DFT results

formula, space group, functional, remark, net magnetic moment [μB per formula unit]
MnRu2Zn, #166, SOGGA11, -, 0.00
Cu2NiSi, #164, r2SCAN meta-GGA, -, 0.00
Ca2Fe3IrGe4, #1, r2SCAN meta-GGA, -, 0.00
ThHfTe5, #11, r2SCAN+rVV10, -, 0.00
YMnC2, #194, HISS, other calculations of this phase find no net moment, 3.30
SrNi2P2, #139, r2SCAN+rVV10, -, 0.00
Sr2Cu8Fe6O15, #5, r2SCAN+U, -, 0.00
NbVCN, #187, AM05, -, 0.20
CuZnO2, #122, DFT (PBEsol), another spin order may be lower, 0.81
Ba3Y4O9, R-3m, r2SCAN+rVV10, -, 0.00
CaVNiSb2, #22, DFT (PBEsol), another spin order may be lower, 1.26
Pt2VS6, C2/m, HSE06 hybrid DFT, another spin order may be lower, 1.00
NaFePO5, P1, r2SCAN+U, -, 0.00
KNaZrTe3, #4, r2SCAN+rVV10, -, 0.00
HfCo7, P-6m2, MS-PBEl, another spin order may be lower, 9.32
Ta5C4N, #160, r2SCAN meta-GGA, -, 0.00
Rb2PuO4, #139, r2SCAN+U, -, 0.00
Ru2HfVN4, #160, r2SCAN meta-GGA, another spin order may be lower, 1.00
MnCr3Ga4, P4/mmm, r2SCAN meta-GGA, another spin order may be lower, 10.99
LiSnN, P63mc, r2SCAN+rVV10, -, 0.00
CrTaO4, I41md, HSE03, other calculations of this phase find no net moment, 3.0
V2FeCu5, P-4m2, DFT (PBEsol), another spin order may be lower, 0.76
Co2Si3, #54, r2SCAN meta-GGA, -, 0.00
Fe2CoAs, #216, r2SCAN meta-GGA, -, 6.03
Mn2FeCo, #12, r2SCAN meta-GGA, -, 0.00
YNi5Zn7, Imm2, r2SCAN meta-GGA, -, 0.00
ReAlGe, P4/nmm, r2SCAN meta-GGA, -, 0.00
Cs2MoOF5, #107, r2SCAN+SOC, another spin order may be lower, 1.00
Cs2LuMg2ScSe6, #14, r2SCAN+rVV10, -, 0.00
Ca7O6S, #148, r2SCAN meta-GGA, -, 0.00
Co2CuAl, #225, r2SCAN+SOC, another spin order may be lower, 2.10
Fe3Ti2N3, #139, r2SCAN meta-GGA, -, 8.14